[r²SCAN+rVV10] PtIrBa₄ [C2/c]: orbital-resolved DOS at EF for Ba 5d (eV⁻¹ per Ba atom) = 0.64, orbital-resolved DOS at EF for Ir 5d (eV⁻¹ per Ir atom) = 0.17, orbital-resolved DOS at EF for Pt 5d (eV⁻¹ per Pt atom) = 0.054